First-principles data

Cd3Pt4Zn [I4/mmm]; r2SCAN; unit cell volume: 261.2 Å³; number of formula units Z: 2; volume per atom: 16.33 Å³
MoWN2 [P4/mmm, #123]; SevenNet-l3i5 (machine-learned potential); cell volume V: 41.74 Å³; number of formula units Z: 1
V2MoO7 [P-1, #2]; r²SCAN+U+rVV10; unit cell volume (Z = 2): 274.6 Å³
Ti2Ni4AlGa [P4/mmm, #123]; PBEsol; volume of the conventional unit cell: 99.86 Å³; number of formula units Z: 1; volume per atom: 12.48 Å³